Simulation summary

crystal	symmetry	functional	result
BiSeI	Pnma	r²SCAN+rVV10	volume of the unit cell 396.2 Å³; number of formula units Z 4
zinc-blende AlAs	F-43m	r2SCAN	volume of the unit cell 183.1 Å³; number of formula units Z 4
SiC	P3m1	revTPSS	cell volume V (10 atoms) 103.3 Å³
La3Ge	I4/mmm	AM05	unit cell volume (Z = 2) 221.4 Å³
PbAuF5	C2/c	r²SCAN+rVV10	volume of the unit cell 465.1 Å³; number of atoms in the cell 28; volume per atom 16.61 Å³
La4SnSeS2	I-4m2	PET-OMat-S (machine-learned potential)	unit cell volume (Z = 2) 461.7 Å³
Rb3RhO4	I4/mmm	r2SCAN	volume of the conventional unit cell (16 atoms) 313.3 Å³
Pt8SbP2	C2/m	PBEsol	unit-cell volume 348.3 Å³; number of formula units Z 2; volume per atom 15.83 Å³
PtTe	P6_3/mmc	r2SCAN	cell volume 87.51 Å³; number of formula units Z 2; volume per atom 21.88 Å³
InAuSb2	P3m1	PBEsol	unit-cell volume 123.3 Å³; number of formula units Z 1; volume per atom 30.84 Å³
RbIn2TlSe4	P-6m2	MS2	conventional cell volume 220.0 Å³; number of atoms in the cell 8; volume per atom 27.50 Å³
Li2Au5	C2/m	PBE	unit cell volume (14 atoms) 234.8 Å³
AgAuBr2	R-3m	PET-OMat-S (machine-learned potential)	volume of the unit cell (hexagonal axes, 12 atoms) 295.7 Å³; volume per atom 24.64 Å³
mixed-valence perovskite CsAuBr3	-	HSE06+D3	volume of the unit cell (20 atoms) 664.2 Å³; volume per atom 33.21 Å³
ZnAlAsS	R3m	r²SCAN+rVV10	unit cell volume (hexagonal axes) 252.5 Å³; number of formula units Z 3
MoIr	P-3m1	PBE	cell volume (Z = 2) 60.81 Å³
YMn8Fe4	Cm	r2SCAN	unit cell volume 371.5 Å³; number of atoms in the cell 26; volume per atom 14.29 Å³
wurtzite CdS	P63mc	LDA	unit cell volume 97.72 Å³; number of formula units Z 2
CoNiCu	I4mm	PET-OMat-S (machine-learned potential)	unit cell volume (6 atoms) 66.86 Å³
LiAuC2	P-6m2	SOGGA	volume of the conventional unit cell 62.29 Å³; number of atoms in the cell 4
NiHfSe4	P2_1/m	r²SCAN+rVV10	volume of the conventional unit cell (12 atoms) 265.9 Å³
IrCo5Al6	Cmmm	r2SCAN	unit-cell volume (24 atoms) 280.3 Å³
RbKNaCl3	P2_1/m	r²SCAN+rVV10	cell volume V 351.0 Å³; number of atoms in the cell 12
AgTaCl6	R-3	PET-OMAD-S (machine-learned potential)	unit cell volume (hexagonal axes, 24 atoms) 580.9 Å³